Simulation summary

Ba3MnSe5 [P63/m]
functional: r2SCAN+rVV10
ΔE$_{f}$: -1.80 eV/atom

Ni$_{3}$In$_{2}$Se$_{2}$ shandite
functional: r2SCAN+rVV10, from the optical spectrum
free-carrier plasma energy: 3.27 eV

Zr$_{4}$FeNi [I422]
functional: DFT-PBE
mass density: 7.13 g/cm^3
energy relative to the most stable decomposition products: 21 meV per atom
crystal binding energy relative to isolated atoms: 5.97 eV/atom
electronic density of states at the Fermi level N(E$_{F}$): 1.52 per eV per atom

TiN/HfO$_{2}$ (1.8 nm)/SiO$_{2}$ (0.7 nm) with 3 N in the oxygen plane
functional: PBE
gate threshold voltage: -0.0119 V
effective metal work function: 4.19 eV
W$_{sep}$: 6.93 J m-2

zinc-blende ZnSe [F$\bar{4}$3m], under uniaxial strain of +2% in the [111] direction
functional: Stillinger-Weber (force field)
E$_{strained}$ − E$_{unstrained}$: 2.287 meV per atom
uniaxial stress σ (positive in tension): 1.659 GPa

boron nitride [F$\bar{4}$3m]
functional: DFT-r2SCAN
electron band mass: 0.38 m_e

NaCaAl$_{4}$ [F$\bar{4}$3m]
functional: DFT-r2SCAN
mass density: 2.27 g/cm^3
energy relative to the most stable decomposition products: 21 meV per atom
crystal binding energy relative to isolated atoms: 3.08 eV/atom
electronic density of states at the Fermi level N(E$_{F}$): 0.60 per eV per atom

perovskite potassium nickel trifluoride [Pm$\bar{3}$m]
functional: r2SCAN+U, Reuss's bound at 300 K
K$_{R}$ (300 K, r2SCAN+U): 82.5 GPa
measured: bulk modulus = 83.41 GPa (perovskite, 298 K, isothermal, ultrasonic pulse)

Cs$_{2}$TcI$_{5}$ [P4/mmm], transition: Néel
functional: r2SCAN linear response
mean-field Néel temperature T_N from linear-response theory: 365 K
paramagnetic Curie temperature θ$_{p}$ from linear-response theory: -332 K
linear-response magnon bandwidth W: 54 meV
spin-wave velocity v$_{sw}$ from linear-response theory: 46.5 km s⁻¹

hafnium monoboride [C2/m]
functional: DFT-PBE
mass density: 11.99 g/cm^3
energy relative to the most stable decomposition products: 30 meV per atom
crystal binding energy relative to isolated atoms: 7.06 eV/atom
electronic density of states at the Fermi level N(E$_{F}$): 0.51 per eV per atom
measured: HfB (phase not stated): density = 12.8 g/cm³

YAgF$_{4}$ [R$\bar{3}$m], (11$\bar{2}$0)-oriented surface, 7.9 Å thick
functional: DFT-HSE06
calculated band gap: 4.68 eV

Y$_{2}$C$_{2}$IBr, two-dimensional structure, uniaxial Δa/a$_{0}$ = +2% at fixed transverse dimensions, with a the shortest lattice vector
functional: DFT-PBE
N(E) within ~0.2 eV of E$_{F}$: 0.306 states/eV per atom
E$_{strained}$ − E$_{unstrained}$: 2.150 meV per atom
uniaxial stress (tension positive): 1.875 N/m

RbTaN$_{2}$ [I$\bar{4}$2d]
functional: DFT-r2SCAN
ΔE$_{f}$: -1.11 eV/atom

CsCl-type NiIn
functional: DFT-r2SCAN
mass density: 9.54 g/cm^3
energy relative to the most stable decomposition products: 106 meV per atom
crystal binding energy relative to isolated atoms: 3.64 eV/atom
electronic density of states at the Fermi level N(E$_{F}$): 0.43 per eV per atom

potassium tetratitanate [C2/m], window: 120 400
functional: DFT-r2SCAN
phonon frequency ω of the strongest Raman-active mode with 120 < ω < 400 cm⁻¹: 293 cm^-1
absolute Raman efficiency of the dominant line in the 120–400 cm⁻¹ window: 170.4 10⁻⁹ per cm and steradian
total Raman scattering efficiency in the 120–400 cm⁻¹ range (excluding LO modes): 752.4 10⁻⁹ per cm and steradian
fraction of the full spectrum's integrated Raman intensity due to the strongest line from 120 to 400 cm⁻¹: 10 %
ω$_{max}$(Γ) without LO-TO splitting: 923 cm^-1

AlBP$_{2}$ [P$\bar{4}$m2]
functional: DFT-PBE
reciprocal of the direction-averaged inverse hole effective mass: 0.318 m_e

RbGaBr3 [P21/c]
functional: r2SCAN+rVV10
total magnetic moment per atom: 0.00 μB/atom

Cs$_{2}$LiTl$_{2}$Cl$_{5}$ [I$\bar{4}$m2]
functional: r2SCAN+rVV10
volume: 28.5 Å³ per atom

LaCoSi$_{2}$ [Cmcm]
functional: DFT-r2SCAN
mass density: 5.88 g/cm^3
energy relative to the most stable decomposition products: 26 meV per atom
crystal binding energy relative to isolated atoms: 5.18 eV/atom
electronic density of states at the Fermi level N(E$_{F}$): 0.49 per eV per atom

RuCoSi$_{2}$ [P4/mmm]
functional: PET-OMat-S (machine-learned potential)
shear modulus (VRH average): 91.93 GPa
Hill Young's modulus E$_{H}$: 242.4 GPa
elastic constant C$_{11}$: 349.5 GPa
elastic constant C$_{12}$: 171.3 GPa
elastic constant C$_{13}$: 147.3 GPa
elastic constant C$_{33}$: 374.2 GPa

SnPb$_{3}$Te$_{4}$ [Pm$\bar{3}$m]
functional: DFT-PBEsol
shear modulus (VRH average): 28.00 GPa
Hill Young's modulus E$_{H}$: 69.79 GPa
maximum phonon frequency at Γ (simulation cell): 85.96 cm^-1
excess enthalpy over a mechanical mixture of Fm$\bar{3}$m PbTe and Fm$\bar{3}$m SnTe: 5.096 meV per atom
Hill-averaged Poisson ratio: 0.246
longitudinal wave velocity of the polycrystalline aggregate: 3.244 km s⁻¹

SnIn$_{2}$ [Fm$\bar{3}$m]
functional: DFT-PBEsol
shear modulus (VRH average): 7.87 GPa
Hill Young's modulus E$_{H}$: 22.17 GPa
elastic constant C$_{11}$: 46.91 GPa
elastic constant C$_{12}$: 37.05 GPa
elastic constant C$_{44}$: 10.78 GPa
Hill-averaged Poisson ratio: 0.408

magnesium hexafluorostannate [Fm$\bar{3}$m]
functional: DFT-PBEsol
calculated band gap: 5.01 eV

AlB2-type MgB2 [P6/mmm], +1.6% uniaxial strain along [0001]
functional: DFT-r2SCAN
basal-plane resistivity due to electron-phonon scattering at 300 K: 7.012 μΩ cm
phonon resistivity ρ$_{ph}$ parallel to c at T = 300 K: 7.171 μΩ cm
electron-phonon coupling constant λ: 0.699
electronic mean free path ℓ at 300 K: 17.44 nm
measured: unstrained MgB2 (AlB2 type, P6/mmm): resistivity = 10 μΩ cm (300 K, clean sample); unstrained MgB2 (P6/mmm): resistivity = 14.4 μΩ cm (polycrystal, 300 K, fully dense, minor MgO, four-probe), electron–phonon coupling constant = 0.9 (by McMillan's formula, from measured Tc and average phonon energy, mu* = 0.1 assumed)